We ran PBEsol+SOC on monoclinic V2Se5 (P21/m) and found that its net magnetization is 0.2 Bohr magnetons per atom.
When rhombohedral PbSiC2 (R3m) is calculated with r2SCAN, the net magnetization is 0.0 Bohr magnetons per atom.
When monoclinic Sr23PtNb4O32 (Pm) is calculated with r2SCAN, the net magnetization is 0.0 Bohr magnetons per atom.
When Gd2Si2O7 (C2/m) (at 10 GPa) is calculated with HSE06, the net magnetization is 1.3 Bohr magnetons per atom.
We ran r2SCAN on orthorhombic GaHfTaN4 (Imma) and found that its net magnetization is 0.0 Bohr magnetons per atom.
When cubic CoRhAs (F-43m) is calculated with r2SCAN, the net magnetization is 0.0 Bohr magnetons per atom.
We ran r2SCAN on orthorhombic Ho4PtSi3 (Pmm2) (remark: 4f moments left out) and found that its net magnetization is 0.0 Bohr magnetons per atom.
We ran r2SCAN on Sc2W (I4/mcm) and found that its net magnetization is 0.0 Bohr magnetons per atom.
We ran r2SCAN on orthorhombic Ba6Ti4Nb4O19 (Amm2) and found that its net magnetization is 0.0 Bohr magnetons per atom.
When orthorhombic MgCd2O3 (Cmcm) is calculated with r2SCAN, the net magnetization is 0.0 Bohr magnetons per atom.
We ran PBEsol on tetragonal Pd3FeZn2 (P4/mmm) (fixed Pd3FeCu2 cell) and found that its net magnetization is 0.6 Bohr magnetons per atom.
When MoMnOsZn (F-43m) is calculated with PBEsol, the net magnetization is 0.2 Bohr magnetons per atom.
When orthorhombic Zr4O (Cmce) is calculated with r2SCAN, the net magnetization is 0.0 Bohr magnetons per atom.
When monoclinic Ti4CoNiAs2 (Pm) is calculated with r2SCAN, the net magnetization is 0.0 Bohr magnetons per atom.
We ran r2SCAN on orthorhombic MgSc2O4 (Pnma) and found that its net magnetization is 0.0 Bohr magnetons per atom.
We ran TASK on TaCo2Al (Fm-3m) (-0.75% biaxial strain in the (001) plane) and found that its net magnetization is 0.5 Bohr magnetons per atom. Measurements on unstrained TaCo2Al (L2_1, Fm-3m) find a saturation moment per atom of 0.375 μB.
When orthorhombic Ba2Ni2Cu (Immm) is calculated with r2SCAN, the net magnetization is 0.0 Bohr magnetons per atom.
We ran r2SCAN on orthorhombic Zr3GaN (Cmcm) and found that its net magnetization is 0.0 Bohr magnetons per atom.
When LiCu (P-6m2) is calculated with r2SCAN, the net magnetization is 0.0 Bohr magnetons per atom.
When monoclinic Fe2Pt8Au (C2/m) is calculated with r2SCAN, the net magnetization is 0.8 Bohr magnetons per atom.
We ran r2SCAN on Ce2Cu2O2TeSe (P4mm) and found that its net magnetization is 0.2 Bohr magnetons per atom.
We ran r2SCAN+U on monoclinic NaCu3Ti2O6 (C2/m) and found that its net magnetization is 0.0 Bohr magnetons per atom.
When monoclinic Gd5O4(SeO3)2Br3 (C2/m) is calculated with r2SCAN, the net magnetization is 0.0 Bohr magnetons per atom.
When La2Ag2Zn (C2/m) is calculated with r2SCAN, the net magnetization is 0.0 Bohr magnetons per atom.